DFT results

compound	space group	functional	result
Li4CuNBrCl	Imm2, no. 44	PBEsol	unit cell volume (16 atoms) 257.4 Å³
SmMnB4	Pbam, no. 55	r²SCAN	unit cell volume (Z = 4) 243.8 Å³